Compound & Space group & Functional & Remark & Result \\
\hline
cubic MnSrO$_3$ & - & SevenNet-0 (machine-learned potential) & not the ground state & conventional cell volume (Z = 1) 58.26 Å³ \\
Sn$_3$Mo$_4$Hf$_4$CaB$_{12}$ & #164 & PBEsol & - & cell volume 607.7 Å³; number of atoms in the cell 48 \\
AgSbTe & C2/m & r²SCAN+rVV10 & - & unit-cell volume 334.3 Å³; number of atoms in the cell 12 \\
Al7P2AsSb4 & R3m & PET-OMAD-S (machine-learned potential) & - & unit cell volume (hexagonal axes, 42 atoms) 1072 Å³ \\
Co3Ni2Si10 & C2/m & MACE-MPA-0 (machine-learned potential) & - & cell volume V 393.1 Å³; number of formula units Z 2; volume per atom 13.10 Å³ \\
PtCu$_2$Y$_2$SrBa$_2$O$_{10}$ & #12 & r²SCAN+U & - & unit cell volume 504.7 Å³; number of formula units Z 2 \\
Cd$_2$Zn$_4$Te$_5$Se & #8 & r²SCAN & - & volume of the unit cell 711.7 Å³; number of atoms in the cell 24; volume per atom 29.65 Å³ \\
In$_3$AuCu$_2$Pd$_3$Hf$_3$ & #44 & r²SCAN & - & unit cell volume 416.1 Å³; number of formula units Z 2 \\
Ge$_2$BiSb$_3$Se$_8$ & #21 & r²SCAN & - & cell volume V (Z = 2) 742.8 Å³; volume per atom 26.53 Å³ \\
SnCdCu$_2$S$_4$ & #5 & r²SCAN & - & conventional cell volume 339.3 Å³; number of formula units Z 2; volume per atom 21.21 Å³ \\
AlSiSbN$_4$ & #146 & r²SCAN & - & unit cell volume (hexagonal axes, 21 atoms) 350.5 Å³ \\
NbTiAgO$_5$ & #2 & r²SCAN & - & unit cell volume 218.1 Å³; number of formula units Z 2 \\
WLi$_6$N$_4$ & #137 & r²SCAN & - & unit cell volume 216.9 Å³; number of atoms in the cell 22; volume per atom 9.860 Å³ \\
B2S3 & R-3c & LDA & - & unit cell volume (hexagonal axes) 501.7 Å³; number of formula units Z 6 \\
Fe$_2$Li$_5$H$_{13}$ & #148 & PBE & - & cell volume V (hexagonal axes) 409.2 Å³; number of atoms in the cell 60 \\
CoGe & #221 & LDA & - & cell volume (Z = 1) 23.17 Å³ \\
Sn$_6$Co$_4$Mg & #121 & r²SCAN & - & volume of the unit cell (Z = 2) 404.4 Å³; volume per atom 18.38 Å³ \\
ordered Mg$_{0.5}$Cd$_{0.5}$Se$_{0.5}$S$_{0.5}$ & #8 & PET-OMAD-S (machine-learned potential) & - & volume of the unit cell (16 atoms) 405.3 Å³ \\
CdDyFrSe$_3$ & #63 & r²SCAN+rVV10 & - & cell volume V 759.1 Å³; number of atoms in the cell 24; volume per atom 31.63 Å³ \\
MgLiCsO$_2$ & #12 & MACE-MPA-0+D3(BJ) (machine-learned potential) & - & unit cell volume 304.9 Å³; number of formula units Z 4 \\
Nb2Co & I4/mcm & r²SCAN & - & unit cell volume (Z = 4) 184.8 Å³; volume per atom 15.40 Å³ \\
ordered Hg$_{0.5}$Zn$_{0.5}$S$_{0.75}$Se$_{0.25}$ & #156 & LAK & - & volume of the unit cell (8 atoms) 197.4 Å³ \\
CuAgB2O4 & C2 & r²SCAN+D3(BJ) & - & unit cell volume 179.2 Å³; number of atoms in the cell 16 \\
YLi$_3$Sb$_2$ & #164 & PBE & - & volume of the conventional unit cell 127.9 Å³; number of atoms in the cell 6 \\
D0c AlPt$_3$ & - & HSEsol+SOC & - & unit cell volume 228.5 Å³; number of formula units Z 4 \\
NiLi$_2$H$_4$ & #139 & r²SCAN & - & unit cell volume (Z = 2) 103.6 Å³ \\
ZnNiC$_4$N$_4$ & #132 & HSEsol & - & unit cell volume (Z = 2) 355.2 Å³ \\
ZnAlAsS & R3m & r²SCAN & - & unit-cell volume (hexagonal axes) 255.3 Å³; number of atoms in the cell 12; volume per atom 21.27 Å³ \\
Ru$_3$Ti$_3$C$_2$N$_4$ & #156 & optPBE-vdW & - & unit-cell volume (Z = 1) 123.6 Å³ \\
GaNa$_3$P$_2$ & #72 & r²SCAN & - & volume of the unit cell (24 atoms) 541.4 Å³ \\
SnIn$_2$Cu$_6$Rh$_3$ & #12 & HSE06 & - & cell volume (Z = 2) 345.3 Å³; volume per atom 14.39 Å³ \\
Zr$_6$Li$_5$As$_8$ & #166 & r²SCAN & - & volume of the conventional unit cell (hexagonal axes, Z = 3) 1045 Å³ \\